DFT results

| compound | symmetry | functional | result |
|---|---|---|---|
| BaSnP2O8 | C2/m | r2SCAN | electric field gradient Vzz at P -2.89 ×10²¹ V/m²; phosphorus electric field gradient (EFG) asymmetry parameter 0.05 |
| ZnCoTiSb2 | P21/m | r²SCAN+rVV10 | calculated bandgap energy 0.00 eV |